Computed values

[MACE-MPA-0 (machine-learned potential)] As3Hg2SbSn2 (space group C2): unit cell volume = 494.2 Å³, number of formula units Z = 2
[GGA-PBE] B2 OsZr: unit-cell volume (Z = 1) = 35.19 Å³, volume per atom = 17.59 Å³
[PBE+U] MnO12Rb2W3 (space group R-3m): volume of the conventional unit cell (hexagonal axes, 54 atoms) = 818.1 Å³, volume per atom = 15.15 Å³
[rigid-ion Morse (force field)] GeO4Ti (space group Pmn21): unit-cell volume (12 atoms) = 119.1 Å³, volume per atom = 9.923 Å³